Q: What does DFT-HSE06 give for cubic RuRa2LiO6 (Fm-3m, No. 225)?
A: The calculated band gap is 0.33 eV.

Q: What does DFT-r2SCAN give for V6AlSn (Pm-3)?
A: The net magnetic moment is 0.00 μB/atom.

Q: What does HSE06, without spin-orbit coupling give for TiFeCoAl (F-43m)?
A: The calculated band gap in the photodiode is 1.45 eV.

Task: estimate the DFT-r2SCAN result for hexagonal PdGdSb (P63mc, No. 186).
Answer: states at the Fermi level per eV per atom of its element (Gd 5d) 0.14, states at the Fermi level per eV per atom of its element (Gd 4f) 0.018, states at the Fermi level per eV per atom of its element (Pd 4d) 0.038, states at the Fermi level per eV per atom of its element (Sb 5s) 0.002 and states at the Fermi level per eV per atom of its element (Sb 5p) 0.073

Task: estimate the DFT-r2SCAN result for hexagonal V2Ta5Ti2Ge3C6 (P63/mmc, No. 194) (remark: the magnetic order is undecided).
Answer: net magnetic moment 0.05 μB/atom

Task: estimate the r2SCAN with spin–orbit coupling result for hexagonal antiperovskite Ba3SbN (remark: The undoped crystal's own electrons and holes change the coefficient by 10 μV/K or more up to 10¹⁸ per cm³ at 900 K, and the second set's often at heavier doping and lower temperature too. Those values hang on the gap, and on giving electrons and holes the same relaxation time. r2SCAN usually makes a gap too narrow. HSE06 gives these bands a gap of 1.30 eV).
Answer: undoped Seebeck coefficient (a, 600 K) -175 μV/K, undoped Seebeck coefficient (a, 900 K) -141 μV/K, undoped Seebeck coefficient (c, 600 K) 611 μV/K and undoped Seebeck coefficient (c, 900 K) 318 μV/K

Task: estimate the DFT-r2SCAN result for MgZn6Ga8 (R-3).
Answer: mean Bader basin volume (Mg) 6.7 Å³, mean Bader basin volume (Zn) 17.4 Å³ and mean Bader basin volume (Ga) 19.8 Å³

Task: estimate the r2SCAN+rVV10 result for Bi4SiSe7 (P-3m1).
Answer: electron mass (in the ab plane) 0.16 m_e and electron mass (along c) 1.6 m_e

Task: estimate the DFT-r2SCAN result for Ba substituting for La (site 3 of 4) in LaP2 (Cc) (1 in 8).
Answer: substitution energy 2.00 eV

Task: estimate the DFT-HSE06 result for SbPO4 (Cmcm).
Answer: calculated least direct gap 5.17 eV, calculated band gap with spin-orbit coupling 4.96 eV and calculated least direct gap with spin-orbit coupling 5.07 eV

Q: What does r2SCAN with spin–orbit coupling give for orthorhombic SnCuAsS4 (Imma, No. 74) (remark: The undoped crystal's own electrons and holes change the coefficient by 10 μV/K or more up to 10¹⁸ per cm³ at 300 K, up to 10¹⁹ at 600 K and up to 10²⁰ at 900 K, and the second set's often at heavier doping and lower temperature too. Those values, of which some even have their sign reversed, hang on the gap, and on giving electrons and holes the same relaxation time. r2SCAN usually makes a gap too narrow. HSE06 gives these bands a gap of 0.66 eV)?
A: The undoped Seebeck coefficient with scattering by density of states (300 K) is -455 μV/K, the undoped Seebeck coefficient with scattering by density of states (600 K) is -238 μV/K and the undoped Seebeck coefficient with scattering by density of states (900 K) is -193 μV/K.

Task: estimate the r2SCAN+U result for tetragonal NiYBaO4 (I4mm, No. 107).
Answer: site moments (Ni) 1.19 μB

Task: estimate the r2SCAN+rVV10 result for RbSb3Se5 (P21/c).
Answer: electrons per atom (filled shells, Rb 4p) 6.0, band centre from the valence band top (filled shells, Rb 4p) -10.73 eV, electrons per atom (filled shells, Sb 5s) 1.8, band centre from the valence band top (filled shells, Sb 5s) -8.51 eV, electrons per atom (filled shells, Sb 5p) 2.6 and electrons per atom (filled shells, Se 4p) 4.5

Q: What does DFT-r2SCAN give for tetragonal CuMg4La5 (P4/mmm, No. 123)?
A: The resistivity times mean free path along worst axis is 24.9 ×10⁻¹⁶ Ω m² and the spin polarisation of current is -6 %.

Task: estimate the DFT-PBEsol result for rhombohedral AlZr6N (R-3, No. 148).
Answer: lowest optical phonon at the zone centre (negative if imaginary) 81.05 cm⁻¹, resistivity from phonons at 300 K (in the basal plane) 90.65 μΩ cm, resistivity from phonons at 300 K (along c) 77.78 μΩ cm, electron-phonon coupling constant λ 0.539 and electrons' mean free path at 300 K 2.090 nm

Task: estimate the DFT-r2SCAN result for hexagonal FeSc6Ge2 (P-62m, No. 189).
Answer: shear modulus 51.3 GPa, Young's modulus 127 GPa, Poisson ratio 0.23, density 4.27 g/cm³, hydrostatic bulk modulus 79.2 GPa and universal anisotropy index 0.43